DFT results

Formula; Space group; Case; Method; Result
Al2PAs; P-4m2; +4.5% biaxial strain in the (001) plane; GW (G₀W₀@PBEsol); calculated energy gap 1.56 eV
Nd3Cu4Ge4; Immm; (011) surface; RPBE; "RPBE energy barrier for dissociative chemisorption of H2(g) 0.47 eV; RPBE transition-state energy for H2 dissociation 0.47 eV; RPBE energy of H2 fragments coadsorbed on neighboring sites 0.33 eV"
Na2CoTiO4; P2/c; -; r2SCAN meta-GGA; "maximum local magnetic moment 2.56 Bohr magnetons; net magnetization 0.42 T"
cobalt iron fluoride CoFeF6; P21; -; r2SCAN+U; calculated density 3.97 g cm⁻³
silver palladium fluoride AgPdF6; P-1; -; r2SCAN+rVV10; formation energy per atom -1.43 eV per atom
NbRh3; Pm-3m; -; revPBE; "DOS within ~0.2 eV of EF 0.618 states/eV per atom; average Fermi velocity 4.955 10⁵ m/s; Hill shear modulus 142.6 GPa; Young's modulus (Voigt–Reuss–Hill average) 359.0 GPa; elastic tensor component C11 387.1 GPa; elastic tensor component C12 177.8 GPa"
hexagonal Na3Sb; P63/mmc; +2% biaxial strain in the (0001) plane, other dimensions held; r2SCAN meta-GGA; "average nearest-neighbour interatomic distance 3.143 Å; smallest first-neighbour distance of antimony 3.133 Å; longest center-to-vertex distance in the Sb coordination polyhedron 3.511 Å"
thallium barium iodide TlBaI3; Cmcm; -; r2SCAN+rVV10; volume 45.8 Å3/atom